Simulation summary

With r²SCAN, we obtain for Ca1 Ru4 Sn6 (space group I-42m) a permittivity at 633 nm (ε1) of 13 and a permittivity at 633 nm (ε2) of 12. Calculations on Ag4 As2 Sr1 (space group P42/mnm) with r²SCAN yield a permittivity at 633 nm (ε1) of 14 and a permittivity at 633 nm (ε2) of 17. With r²SCAN, we obtain for Al2 Pd4 Sc1 Y1 (space group P-6m2) a permittivity at 633 nm (ε1) of -3.9 and a permittivity at 633 nm (ε2) of 8.2. With r²SCAN, we obtain for C2 Cu1 Hf4 In1 (space group P-6m2) a permittivity at 633 nm (ε1) of -1.4 and a permittivity at 633 nm (ε2) of 13.